| formula | symmetry | theory | result |
|---|---|---|---|
| TaMoN | P4/nmm | r²SCAN+SOC | conventional cell volume (Z = 2) 73.96 Å³ |
| NaFe2F6 | P1 | r²SCAN+U | cell volume V 127.2 Å³; number of atoms in the cell 9 |
| CsCl-type CsI | - | vdW-DF2 | volume of the conventional unit cell 103.3 Å³; number of atoms in the cell 2; volume per atom 51.63 Å³ |
| vacancy-ordered double perovskite Rb2SnBr6 | Fm-3m | LDA | cell volume V 1102 Å³; number of atoms in the cell 36; volume per atom 30.60 Å³ |
| Sn3GeO8 | C2/m | PET-OMat-S+D3(BJ) (machine-learned potential) | volume of the conventional unit cell 280.1 Å³; number of atoms in the cell 24 |
| Ba6ZrSe8 | Fm-3m | r2SCAN | conventional cell volume 2219 Å³; number of atoms in the cell 60 |
| GaSb | P42/mnm | MACE-MPA-0 (machine-learned potential) | unit cell volume 253.9 Å³; number of formula units Z 4 |
| KInSi2O6 | C2/c | HSE06 | cell volume 495.8 Å³; number of formula units Z 4 |
| A15 Mo3Al | Pm-3n | MS2 | volume of the unit cell (Z = 2) 120.2 Å³; volume per atom 15.02 Å³ |
| Rb4CdNp3O12 | Im-3m | r²SCAN+U | unit-cell volume (40 atoms) 632.8 Å³ |
| Nb4Cr2C3P3 | C2/c | r2SCAN | cell volume V 618.2 Å³; number of atoms in the cell 48; volume per atom 12.88 Å³ |
| Y2Ni3Ge | P63/mmc | r2SCAN | unit cell volume (12 atoms) 190.3 Å³ |